Simulation summary

| Crystal | Space group | Functional | Result | expt. |
|---|---|---|---|---|
| FeRhF6 | R-3, no. 148 | r2SCAN+U | shear modulus 37.5 GPa; Young's modulus 87.3 GPa; Poisson ratio 0.16; density 4.68 g/cm³; hydrostatic bulk modulus 39.2 GPa; universal anisotropy index 3.3 | - |
| VZn2Ga | P4/mmm, no. 123 | r²SCAN | shear modulus 81.9 GPa; Young's modulus 197 GPa; Poisson ratio 0.20; density 7.52 g/cm³; hydrostatic bulk modulus 111 GPa; universal anisotropy index 0.12 | - |
| Ga2VSe4 | P-3m1, no. 164 | r2SCAN+rVV10 | shear modulus 21 GPa; Young's modulus 54 GPa | - |
| Co2P3O10 | P-1, no. 2 | r2SCAN+U+rVV10 | shear modulus 24 GPa; Young's modulus 62 GPa | - |
| Hg2PdAu2F18 | P-3 | r2SCAN+rVV10 | shear modulus 7 GPa; Young's modulus 19 GPa | - |
| B2 CaCd | - | r²SCAN | shear modulus 20.0 GPa; Young's modulus 50.4 GPa; Poisson ratio 0.26; density 4.55 g/cm³; hydrostatic bulk modulus 34.8 GPa; universal anisotropy index 1.9 | - |
| CuTiSe2 | Cm | r²SCAN | shear modulus 34 GPa; Young's modulus 90 GPa | - |
| ordered Ni3Cd0.5Zn0.5B2 | C2/m, no. 12 | r²SCAN | shear modulus 80 GPa; Young's modulus 210 GPa | - |
| CoMo17N36 | R3m, no. 160 | r²SCAN | shear modulus 200 GPa; Young's modulus 502 GPa | - |
| NaMg2(SO3)2(OH)·H2O | P-1, no. 2 | r2SCAN+rVV10 | shear modulus 27.0 GPa; Young's modulus 68.7 GPa; Poisson ratio 0.27; density 2.56 g/cm³; hydrostatic bulk modulus 44.8 GPa; universal anisotropy index 1.9 | - |
| Pd4AuBi | C2/m | r²SCAN | shear modulus 28.5 GPa; Young's modulus 80.3 GPa; Poisson ratio 0.41; density 13.6 g/cm³; hydrostatic bulk modulus 148 GPa; universal anisotropy index 2.0 | - |
| BiSbS3 | Pnma, no. 62 | r2SCAN+rVV10 | shear modulus 19 GPa; Young's modulus 48 GPa | - |
| Y2GaSi | P21/m, no. 11 | r²SCAN | shear modulus 61.9 GPa; Young's modulus 148 GPa; Poisson ratio 0.20; density 5.02 g/cm³; hydrostatic bulk modulus 82.2 GPa; universal anisotropy index 0.25 | - |
| CsP5 | Pmc21 | r2SCAN+rVV10 | shear modulus 16.9 GPa; Young's modulus 41.5 GPa; Poisson ratio 0.23; density 2.98 g/cm³; hydrostatic bulk modulus 23.2 GPa; universal anisotropy index 1.8 | - |
| FeGaSbO6 | C2/c, no. 15 | r2SCAN+U | shear modulus 91.5 GPa; Young's modulus 235 GPa; Poisson ratio 0.29; density 5.91 g/cm³; hydrostatic bulk modulus 177 GPa; universal anisotropy index 0.30 | - |
| δ-Ni3Sb | - | r²SCAN | shear modulus 58 GPa; Young's modulus 158 GPa | - |
| Sr2AgIn2 | C2/m, no. 12 | r²SCAN | shear modulus 17.1 GPa; Young's modulus 44.4 GPa; Poisson ratio 0.30; density 5.50 g/cm³; hydrostatic bulk modulus 36.2 GPa; universal anisotropy index 0.17 | - |
| HgTe | Pmmn, no. 59 | r2SCAN+rVV10 | shear modulus 11 GPa; Young's modulus 28 GPa | HgTe (F-43m): shear modulus = 14.6 GPa (290 K, Hill average from single-crystal stiffnesses), Young's modulus = 39.4 GPa (290 K, Hill average from single-crystal stiffnesses) |
| CuSbAs2 | I-42d, no. 122 | r²SCAN | shear modulus 31 GPa; Young's modulus 80 GPa | - |
| Pd2InSe3 | P-3m1 | r²SCAN | shear modulus 23.0 GPa; Young's modulus 60.7 GPa; Poisson ratio 0.32; density 7.38 g/cm³; hydrostatic bulk modulus 55.5 GPa; universal anisotropy index 1.8 | - |
| MnFeCo2 | P4/mmm, no. 123 | r²SCAN | shear modulus 119 GPa; Young's modulus 295 GPa; Poisson ratio 0.24; density 8.22 g/cm³; hydrostatic bulk modulus 190 GPa; universal anisotropy index 0.40 | - |
| VPdSi | Pnma | GGA-PBEsol | shear modulus 64 GPa; Young's modulus 172 GPa | - |
| BiGaTi2S6 | P21/m, no. 11 | r²SCAN | shear modulus 25.7 GPa; Young's modulus 64.3 GPa; Poisson ratio 0.25; density 4.36 g/cm³; hydrostatic bulk modulus 42.3 GPa; universal anisotropy index 0.74 | - |
| Nb2Fe3Ni | R-3m, no. 166 | r²SCAN | shear modulus 80.0 GPa; Young's modulus 209 GPa; Poisson ratio 0.31; density 8.58 g/cm³; hydrostatic bulk modulus 179 GPa; universal anisotropy index 0.39 | - |